DFT results

crystal  space group  theory  remark  p-type pinning energy E_pin(p) − E_VBM [eV]  n-type doping limit below the CBM [eV]
Sr2ZnS3  Pnma  r²SCAN with HSE06 band edges  -  -0.01  0.58
Zn₂SnSiP₄  I4̄  r²SCAN with HSE06 band edges  -  0.05  0.31
GaSb-I  -  r²SCAN+rVV10 with HSE06 band edges  -  -0.85  -0.12
NaAgZnF₄  Imma  r²SCAN with HSE06 band edges  only lower bounds  0.56  1.72
Hf₃SiO₈  I4̄2m  r²SCAN with HSE06 band edges  -  1.55  1.04
CaIr₂P₂  P3₂21  r²SCAN with HSE06 band edges  -  -1.17  -0.45
kesterite Cu₂ZnGeS₄  I4̄  r²SCAN with HSE06 band edges  -  0.22  0.90
BaAuSF  Cmme  r²SCAN with HSE06 band edges  -  -1.02  1.10
rock-salt CdS  Fm-3m  r²SCAN with HSE06 band edges  -  0.12  -0.85
MgAs4  P41212  r²SCAN with HSE06 band edges  -  -0.52  -0.16
FeSi-type RuSi  P213  r²SCAN with HSE06 band edges  -  -1.18  -0.30